| crystal | symmetry | method | permittivity at 633 nm (ε1) | permittivity at 633 nm (ε2) |
|---|---|---|---|---|
| Sr3Ga2Ge4 | No. 12 | DFT (r2SCAN) | 14 | 18 |
| La2Pt2Si | Immm | DFT (r2SCAN) | 0.56 | 21 |
| Sr4ZnIn3 | No. 123 | DFT (r2SCAN) | -7.2 | 12 |
| HfCuP2 | No. 129 | DFT (r2SCAN) | 2.0 | 21 |
| Sc2MgIr2 | Immm | DFT (r2SCAN) | 4.0 | 17 |
| ordered IrSn0.25Si0.75 | No. 6 | DFT (r2SCAN) | 11 | 12 |
| NaAuTe | No. 194 | r2SCAN+rVV10 | 7.8 | 4.2 |
| TiRhAs | Pnma | DFT (r2SCAN) | 6.0 | 26 |
| Hf2CP | No. 194 | DFT (r2SCAN) | 9.4 | 14 |
| ScFe2C2 | No. 70 | DFT (r2SCAN) | 3.4 | 18 |
| MgZn4In | No. 216 | DFT (r2SCAN) | -43 | 15 |
| La4C2Cl5 | No. 71 | r2SCAN+rVV10 | 7.3 | 2.7 |
| Ca4ScTe5 | No. 139 | r2SCAN+rVV10 | 6.4 | 0.54 |
| LaNiPdGa | No. 164 | DFT (r2SCAN) | -0.22 | 13 |
| YCo2As2 | No. 129 | DFT (r2SCAN) | 3.1 | 16 |
| ThRe4Si2 | No. 58 | DFT (r2SCAN) | 17 | 20 |